We ran DFT (PBE) on Ca (space group Im-3m) (remark: doubtful: it includes the strain energy of another functional's geometry) and found that its structural energy difference ΔE relative to the fcc phase is 16.83 meV per atom.